compound  symmetry  theory  remark  result
Sr$_4$Mg$_3$In  P4/mmm  r²SCAN  -  indium electric field gradient (V$_{zz}$) -4.51 ×10²¹ V/m²; asymmetry parameter of the electric field gradient at In 0.00; modulus of the indium nuclear quadrupole coupling e²Qq/h 84.3 MHz; highest zero-field quadrupole resonance frequency of the In nuclei 14.0 MHz
AgZn$_6$Ga$_2$  Immm  r²SCAN  metallic, and in good metals electrons carry most of the heat  bulk-to-shear modulus ratio 2.07; speed of sound (longitudinal) 4.13 km s⁻¹; shear sound velocity 2.24 km s⁻¹; average sound speed v$_{avg}$ 2.50 km s⁻¹; T$_{Debye}$ 293 K; amorphous limit of the lattice thermal conductivity 0.74 W/(m·K)
Ca$_2$ScO$_3$  Immm  MS1  -  formation energy -3.0 eV per atom
LaFe3Ge2  P63/mmc  r²SCAN  -  K$_0$ 103 GPa